First-principles data

radium strontium niobium oxide (RaSrNb2O7) (space group Cmc21, no. 36)
functional: DFT (r2SCAN)
magnetization M: 0.0 μB/atom

nickel beryllium germanide (Ni2BeGe2) (space group Pnma, no. 62)
functional: DFT (r2SCAN)
magnetization M: 0.0 μB/atom

F2INaO2 (space group Cmcm, no. 63)
functional: DFT (r2SCAN)
magnetization M: 0.0 μB/atom

sodium lead lanthanum fluoride (NaPbLaF6) (space group P3, no. 143)
functional: r2SCAN+rVV10
magnetization M: 0.0 μB/atom

rubidium beryllium chloride (RbBe2Cl5) (space group P31m, no. 157)
functional: DFT (PBE)
magnetization M: 0.0 μB/atom

Na3ICl2 (space group Cmcm)
functional: DFT (PBE)
magnetization M: 0.0 μB/atom

copper trifluoride (space group Pm-3m, no. 221)
functional: DFT (r2SCAN)
magnetization M: 0.0 μB/atom

actinium copper antimonide (AcCuSb2) (space group I4/mmm, no. 139)
functional: r2SCAN+rVV10
magnetization M: 0.0 μB/atom

Nb7Sn (space group Im-3m)
functional: DFT (PBE)
magnetization M: 0.0 μB/atom

intermetallic LaAu2In2 (space group P4/nmm, no. 129)
functional: DFT (r2SCAN)
magnetization M: 0.0 μB/atom

AlBaFGe (space group P3m1, no. 156)
functional: r2SCAN+rVV10
magnetization M: 0.0 μB/atom

cesium iron oxide (Cs6Fe2O5) (space group C2/m, no. 12)
functional: r2SCAN+rVV10
magnetization M: 0.0 μB/atom

sodium titanium chloride (Na2TiCl4) (space group Pbam, no. 55)
functional: DFT (r2SCAN)
remark: the magnetic order is undecided
magnetization M: 0.3 μB/atom

Tl3BiAs2 (space group P3m1)
functional: DFT (r2SCAN)
magnetization M: 0.0 μB/atom

Li9Mn2N8 (space group Pmm2)
functional: DFT (PBE)
magnetization M: 0.1 μB/atom

Pd2Si (space group P-62m)
functional: DFT (PBE)
magnetization M: 0.0 μB/atom

MoO2(OH) (space group Ama2)
functional: r2SCAN+rVV10
magnetization M: 0.0 μB/atom

antiperovskite NTi3Tl
functional: DFT (r2SCAN)
magnetization M: 0.0 μB/atom

Ir2GeSi (space group Pmn21)
functional: DFT (PBEsol)
magnetization M: 0.0 μB/atom

orthorhombic potassium sulfocyanide
functional: DFT (r2SCAN)
magnetization M: 0.0 μB/atom

lead niobate (space group P-31m, no. 162)
functional: hybrid DFT (HSE06)
magnetization M: 0.0 μB/atom

Cs2I6SbTl (space group C2/m, no. 12)
functional: r2SCAN+rVV10
magnetization M: 0.0 μB/atom

ordered PbGe0.5Si0.5O3 (space group R-3, no. 148)
functional: r2SCAN+rVV10
magnetization M: 0.0 μB/atom

intermetallic Sr3Pd2 (space group P4/mbm, no. 127)
functional: DFT (r2SCAN)
magnetization M: 0.0 μB/atom

rubidium lanthanum oxide (RbLaO2) (space group P63/mmc, no. 194)
functional: DFT (r2SCAN)
magnetization M: 0.0 μB/atom

intermetallic LuAg4In (space group F-43m, no. 216)
functional: DFT (r2SCAN)
magnetization M: 0.0 μB/atom

K2LiRhH6 (space group P-3m1)
functional: r2SCAN+rVV10
magnetization M: 0.0 μB/atom

cesium gold oxide (Cs3AuO2) (space group P42/mnm, no. 136)
functional: r2SCAN+rVV10
magnetization M: 0.0 μB/atom

chalcopyrite zinc silicon diarsenide
functional: DFT (PBEsol)
magnetization M: 0.0 μB/atom

sodium mercury germanide (Na2HgGe) (space group Cmcm, no. 63)
functional: DFT (r2SCAN)
magnetization M: 0.0 μB/atom

Na2CaFe2O5 (space group C2)
functional: r2SCAN+U
magnetization M: 0.0 μB/atom

corundum-type Mg4O9Ta2
functional: DFT (r2SCAN)
magnetization M: 0.0 μB/atom